Simulation summary

WSeS on MoSSe
functional: r2SCAN+rVV10 with HSE06 band edges
ΔEc (WSeS relative to MoSSe): -0.330 eV

MoTe2 on arsenene
functional: r2SCAN+rVV10 with HSE06 band edges
ΔEc (MoTe2 relative to arsenene): -0.171 eV